DFT results

Q: What does GGA-PBE give for InGaTe₂ (I222, orthorhombic)?
A: The volume of the conventional unit cell is 495.7 Å³, the number of formula units Z is 4 and the volume per atom is 30.98 Å³.

Task: estimate the r2SCAN meta-GGA result for Na₄Lu₃ScO₈ (C2, monoclinic).
Answer: unit cell volume 397.8 Å³ and number of atoms in the cell 32

Task: estimate the r²SCAN+rVV10 result for Sr2BiNbO6 (Amm2).
Answer: conventional cell volume (Z = 2) 448.3 Å³

Q: What does PBEsol+D3(BJ) give for I₂Br (P1, triclinic) (remark: doubtful: it relaxed to a cell whose proportions differ from the given one's by over 8%)?
A: The cell volume V (Z = 2) is 214.6 Å³.